Computed values

Calculations on RhIr3Ge4 (Pm) with DFT (r2SCAN) yield an EFG Vzz (Rh) of 7.63 ×10²¹ V/m² and an EFG asymmetry parameter η at the Rh site of 0.77. With WC, we obtain for YCoIn2 (Cmcm, No. 63) a mean density of states in a window of roughly ±0.2 eV centred on EF of 0.813 states/eV per atom.